When fluorite cadmium(II) fluoride (Fm$\bar{3}$m) is calculated with RPBE, the volume of the conventional unit cell is 174.0 Å³, the number of atoms in the cell is 12 and the volume per atom is 14.50 Å³.
We ran PBEsol on gallium antimonide (GaSb) and found that its unit-cell volume (8 atoms) is 228.3 Å³.
When vanadium carbide (V$_{3}$C) (Pnma) is calculated with PET-OMat-S (machine-learned potential), the cell volume V is 176.0 Å³ and the number of formula units Z is 4.
We ran r2SCAN+U+rVV10 on vanadium dioxyfluoride (VO$_{2}$F) (Cc) and found that its unit cell volume is 185.3 Å³, its number of formula units Z is 4 and its volume per atom is 11.58 Å³.
We ran PBEsol on α-LiAlO2 (R-3m) and found that its unit cell volume (hexagonal axes, Z = 3) is 97.50 Å³.
We ran r2SCAN on anticotunnite lithia and found that its unit cell volume is 90.72 Å³, its number of atoms in the cell is 12 and its volume per atom is 7.560 Å³.
When tetradymite-type Sb$_{2}$SeTe$_{2}$ is calculated with PET-MAD-S 1.6+D3(BJ) (machine-learned potential), the unit cell volume (hexagonal axes) is 464.8 Å³ and the number of formula units Z is 3.
We ran r2SCAN on magnesium mercury zinc sulfide (MgHg$_{2}$Zn$_{2}$S$_{5}$) (R3m) and found that its volume of the unit cell (hexagonal axes) is 679.4 Å³ and its number of atoms in the cell is 30.
We ran r2SCAN on Sc$_{3}$Cu intermetallic (Immm) and found that its unit-cell volume (Z = 2) is 166.4 Å³.
When zirconium silicide (Zr$_{3}$Si) (Pnma) is calculated with r2SCAN, the volume of the unit cell (Z = 4) is 334.6 Å³ and the volume per atom is 20.91 Å³.
We ran PBE on silicon (Si) (Pm$\bar{3}$m) and found that its unit cell volume (1 atom) is 16.23 Å³.
We ran PBEsol on Cd2SeTe (P-4m2) and found that its cell volume V is 124.6 Å³, its number of formula units Z is 1 and its volume per atom is 31.15 Å³.
When Ca$_{2}$In intermetallic (I4/mmm) is calculated with OFR2, the unit cell volume is 192.3 Å³ and the number of atoms in the cell is 6.
We ran MACE-MPA-0 (machine-learned potential) on ScCoGe (P-62m) and found that its conventional cell volume is 138.2 Å³, its number of atoms in the cell is 9 and its volume per atom is 15.36 Å³.
We ran mBEEF on calcium cadmium zinc silicide (CaCdZnSi$_{2}$) (I$\bar{4}$m2) and found that its cell volume V (10 atoms) is 199.7 Å³.
We ran r2SCAN on Pd$_{6}$CuAg$_{2}$ intermetallic (C2/m) and found that its unit cell volume is 271.3 Å³ and its number of atoms in the cell is 18.
We ran r2SCAN on Y$_{5}$Fe$_{2}$Ni intermetallic (P3m1) and found that its cell volume is 209.0 Å³ and its number of formula units Z is 1.
We ran vdW-DF3-opt2 on silver gold oxide (AgAu$_{3}$O$_{4}$) (C2/m) and found that its unit-cell volume (16 atoms) is 247.4 Å³.
When Be4Te3Se (Amm2) is calculated with r2SCAN+D3(BJ)-ATM, the conventional cell volume is 350.9 Å³ and the number of formula units Z is 2.
We ran WC on Cs$_{3}$F$_{2}$I (P$\bar{3}$m1) and found that its unit cell volume (6 atoms) is 203.6 Å³ and its volume per atom is 33.93 Å³.
When HfZrNiGeSi (Cm) is calculated with PBEsol, the unit cell volume is 316.9 Å³ and the number of formula units Z is 4.
When indium gallium aluminum phosphide (In$_{2}$Ga$_{3}$AlP$_{6}$) (P3m1) is calculated with PBEsol, the volume of the unit cell (12 atoms) is 262.3 Å³.
When C13H15N3O5 (P-1) is calculated with r2SCAN+rVV10, the unit cell volume is 642.2 Å³ and the number of atoms in the cell is 72.
We ran SevenNet-l3i5 (machine-learned potential) on cesium silver fluoride (CsAgF$_{3}$) (I4/mcm) and found that its unit cell volume is 380.2 Å³ and its number of atoms in the cell is 20.